First-principles data

## VH (Cccm)
DFT-PBEsol results
density of states within about 0.2 eV of the Fermi level: 0.335 states/eV per atom
mean Fermi velocity: 4.229 10⁵ m/s
Drude plasma energy (mean over directions): 4.952 eV
resistivity times mean free path, ρλ (mean over directions): 10.26 10⁻¹⁶ Ω m²

## AcGaP₂O₈ (P-3)
r2SCAN shifted to the HSE06 gap results
refractive index at long wavelengths: 1.73
electronic permittivity: 2.98
refractive index at 589 nm: 1.74
birefringence at long wavelengths: 0.010
birefringence at 589 nm: 0.011
Abbe number: 75

## Sn₂ZnCdNa₄ (C2/m)
MACE-MPA-0 (machine-learned potential) results
volume: 28.0 Å³/atom

## SrBa₂NAs (P4/mmm)
DFT-PBEsol results
remark: without LO-TO splitting
top optical phonon: 164 cm-1

## I4/mmm SrO2(001) on Pca21 ZrO2(100)
r2SCAN+rVV10 with HSE06 band edges results
valence offset (film less substrate): 0.307 eV
conduction offset (film less substrate): -0.489 eV

## Nb(S2)(P2S6) (Cmce)
r2SCAN with spin–orbit coupling results
remark: The undoped crystal's own electrons and holes change the coefficient by 10 μV/K or more up to 10¹⁸ per cm³ at 900 K, and the second set's often at heavier doping and lower temperature too. Those values hang on the gap, and on giving electrons and holes the same relaxation time. r2SCAN usually makes a gap too narrow. HSE06 gives these bands a gap of 2.25 eV; The holes are so heavy that they may hop rather than move in bands, which the calculation assumes
undoped conductivity over relaxation time (a, 900 K): 0.00013 ×10¹⁸ per Ω m s
undoped conductivity over relaxation time (c, 900 K): 0.00023 ×10¹⁸ per Ω m s

## Pd₃NbTe₃ (P6₃/mcm)
r2SCAN+rVV10 results
net moment: 0.00 μB/atom

## AlInCaCl₄F₂ (C2)
DFT-PBEsol results
remark: doubtful
hole mass (harmonic mean over directions): 2.056 m_e

## ZnOHF (Pnma)
r2SCAN shifted to the HSE06 gap results
refractive index at 589 nm (along a): 1.63
refractive index at 589 nm (along b): 1.63
refractive index at 589 nm (along c): 1.61

## cubic Laves phase Co₂Ti, [001]–[110] shear strain: +5.4%
MEAM (force field) results
lowest optical phonon at the zone centre (negative if imaginary): 90.20 cm⁻¹

## PdRh₂NiSc₄ (R-3m)
DFT-r2SCAN results
unscreened plasma energy of free electrons: 5.67 eV
lowest plasmon: 11.10 eV
plasmonic quality −ε1/ε2 at 633 nm: 0.52
sunlight absorbed by an opaque piece: 40 %
daylight through a 10 nm film: 50 %
width of hyperbolic range: 0.00 eV

## Ga₄Se₃S₂ (C2/m)
PBEsol with the coupling to phonons results
Sommerfeld coefficient γ: 6.21 mJ/(mol K²)

## Al₄Ga₂NiY (P4/mmm)
DFT-r2SCAN results
mean interband ε2 from 800 to 2500 nm: 33

## VCaF₅ (P2₁/c)
r2SCAN+U results
elastic constant (C46): 13.1 GPa

## SrMgRu2Ge2 (P4mm)
DFT-r2SCAN results
energy of formation: -0.43 eV/atom

## IrCaB (Cmce)
DFT-r2SCAN results
states at Fermi level with spin-orbit coupling: 0.30 per eV per atom
cohesive energy with spin-orbit coupling: 5.51 eV/atom

## MgB7 (Imma), Mg vacancy, site 4e at 0 0.25 0.63, in the growth that favours it most
r2SCAN with HSE06 band edges results
formation energy with Fermi level in mid gap: 0.81 eV

## B2 AlNi
DFT-r2SCAN results
electrons per atom (filled shells, Ni 3d): 9.0
band centre from the Fermi level (filled shells, Ni 3d): -2.41 eV
electrons per atom (filled shells, Al 3p): 2.4
band centre from the Fermi level (filled shells, Al 3p): -4.59 eV

## Cd₃LiRb₄F₁₂ (Im-3m)
DFT-HSE06 results
theoretical band gap: 0.00 eV

## SrCuSb (P-6m2), on the lattice of SrPtSb
DFT-r2SCAN results
density of states within about 0.2 eV of the Fermi level: 0.177 states/eV per atom
mean Fermi velocity: 3.515 10⁵ m/s
Drude plasma energy (mean over directions): 1.517 eV
Drude plasma energy (in the basal plane): 1.672 eV
Drude plasma energy (along c): 1.146 eV
resistivity times mean free path, ρλ (mean over directions): 93.94 10⁻¹⁶ Ω m²

## CuBSe₂(101) on top of tetragonal HfO₂(100)
r2SCAN+rVV10 results
work of separation: 0.830 J/m²
shortest distance across: 1.94 Å
interface dipole: 1.00 eV

## MgNbPd6 (P4/mmm)
DFT-r2SCAN results
field gradient Vzz (Mg): 0.26 ×10²¹ V/m²
field gradient's asymmetry (Mg): 0.00
quadrupole coupling size (Mg): 1.27 MHz
highest NQR line (Mg): 0.380 MHz
field gradient Vzz (Nb): -0.64 ×10²¹ V/m²
field gradient's asymmetry (Nb): 0.00

## HfSeS (P3m1)
r2SCAN+rVV10 results
hydrostatic bulk modulus: 29.0 GPa

## Ce2SF4 (R-3m)
r2SCAN+U results
site moments (Ce): 0.95 μB